RbRuS₂ (C2/c), at 4.5 GPa
functional: r2SCAN
longest Rb bond length in the first coordination shell: 3.336 angstrom
volume change: -12.95 %